Crystal; Symmetry; Theory; Result
Fe₃Ni; Cmmm; MS0; "unit cell volume (8 atoms) 90.01 Å³; volume per atom 11.25 Å³"
Rb₂Li₂PtO₄; C2/m; SevenNet-0 (machine-learned potential); "unit cell volume 245.3 Å³; number of formula units Z 2"